Calculated properties

Y3FeGa3Ge2(10-10) [P-62m] (top layer Y, then Ge) was studied in DFT-r2SCAN, where its outer atoms move out from slab middle (Y) equals -0.13 Å.